formula & space group & functional & result \\
\hline
SnGe₃Te₄ & C2/m, no. 12 & DFT-PBEsol & unit cell volume (16 atoms) 432.9 Å³; volume per atom 27.05 Å³ \\
Sc₃NiZn₂ & P4/mmm, no. 123 & DFT-r2SCAN & unit-cell volume 104.7 Å³; number of atoms in the cell 6 \\
NiAl (nickel monoaluminide) & P6/mmm, no. 191 & optB86b-vdW & volume of the unit cell (Z = 3) 83.55 Å³; volume per atom 13.92 Å³ \\
CaTiN₂ & P6̄m2, no. 187 & DFT-PBEsol & cell volume V (4 atoms) 53.69 Å³ \\
La3Ag11 & Immm & r2SCAN+rVV10 & unit cell volume (Z = 2) 607.6 Å³ \\
MgCdZn₂S₄ & Pm, no. 6 & PET-MAD-S 1.6+D3(BJ) (machine-learned potential) & volume of the conventional unit cell 170.5 Å³; number of formula units Z 1 \\
WFe₂Ni & I4/mmm, no. 139 & OFR2 & unit-cell volume 93.96 Å³; number of atoms in the cell 8 \\
matlockite-type BaClF & P4/nmm & vdW-DF-cx & unit cell volume (Z = 2) 136.4 Å³ \\
SnPbGe₂ & Pmc2₁, no. 26 & AM05 & volume of the unit cell 243.4 Å³; number of formula units Z 2 \\
RbNiRuCl₆ & P312, no. 149 & r2SCAN+U+rVV10 & unit cell volume 241.3 Å³; number of formula units Z 1 \\
MgZnO₂ & P4̄m2, no. 115 & DFT-PBE & conventional cell volume (4 atoms) 49.07 Å³ \\
cubic germanium(II) sulfide & Fm3̄m, no. 225 & DFT-r2SCAN & unit-cell volume 156.4 Å³; number of formula units Z 4 \\